DFT results

## film of rhombohedral Ti₅Al₂C₃(0001) on orthorhombic FeSe₂(010)
r²SCAN+rVV10 results
closest atomic contact across the interface: 2.38 Å
interface dipole barrier: -0.16 eV

## La3 Mo2 N6 (101) surface in I4/mmm
DFT (r2SCAN) results
specific surface energy: 1.19 J m⁻²

## Pt2 Sn4 Sr3 in C2/m
DFT (r2SCAN) results
average Bader charge of Sr: 1.38 e
average Bader charge of Pt: -1.43 e
average Bader charge of Sn: -0.32 e

## Nb1 S2 Se2 V1 in P-3m1
rVV10 results
Hill-averaged Poisson ratio: 0.238

## Tb4N2Te3 in Pnna
r²SCAN+rVV10 results
remark: 4f levels left out
energy above the convex hull: 0.0 meV/atom
mass per unit volume: 7.47 g/cm³
ΔH_f (incl. SOC): -1.836 eV atom⁻¹

## bcc Cr, 600 K
DFT (r2SCAN) results
third-order force as a percentage of the second-order force for classical thermal displacements: 12
100 × τ_4ph⁻¹/τ_total⁻¹ for heat-carrying modes: 22
percentage of κ_lat carried by phonon coherences: 0.00

## Al2 Nb1 Ti1 in P4/mmm, (3,3) superlattice
PET-OMat-S (machine-learned potential) results
VRH shear modulus G: 51.53 GPa
Hill Young's modulus E_H: 136.1 GPa
elastic stiffness c11: 242.8 GPa
elastic stiffness c12: 49.63 GPa
elastic stiffness c13: 98.78 GPa
elastic stiffness c33: 160.6 GPa

## Mo1 O12 W5 in P2₁2₁2₁
r²SCAN+U results
mass per unit volume: 10.21 g/cm³